Calculated properties

Formula  Space group  Method  Largest atomic moment [μB]  Magnetisation [T]  Lead of parallel spins over the best other order [meV per magnetic atom]
TlFeF6  R-3  r2SCAN  4.02  0.00  -13